Calculated properties

CuIrLa2C (P4/mmm); r2SCAN meta-GGA; ρλ product along [001]: 17.04 10⁻¹⁶ Ω m²
GaZn2Sc3 (P4/mmm); r2SCAN meta-GGA; ρλ product along [001]: 15.55 10⁻¹⁶ Ω m²
Zn3PdCu2 (P4/mmm); DFT (PBEsol); ρλ product along [001]: 9.764 10⁻¹⁶ Ω m²
Mg2Ni (I4/mcm); DFT (PBEsol); ρλ product along [001]: 21.46 10⁻¹⁶ Ω m²; Voigt-Reuss-Hill Poisson ratio ν_VRH: 0.291; v_L (polycrystal): 5.538 km s⁻¹; polycrystalline transverse sound velocity: 3.004 km s⁻¹; Debye temperature from elastic constants: 390.3 K [expt.: Mg2Ni (P6222): Debye temperature 420 K (Ni-site Debye temperature only, from gamma-ray scattering, nuclear resonant photon scattering)]
CV2 (P-3m1); optB86b-vdW; ρλ product along [001]: 21.51 10⁻¹⁶ Ω m²
Al2Co2Si (P-3m1); r2SCAN meta-GGA; ρλ product along [001]: 14.30 10⁻¹⁶ Ω m²
LaZn3Ca2 (P4/mmm); r2SCAN meta-GGA; ρλ product along [001]: 21.38 10⁻¹⁶ Ω m²
Cu2SrSi2 (I4/mmm); r2SCAN meta-GGA; ρλ product along [001]: 10.28 10⁻¹⁶ Ω m²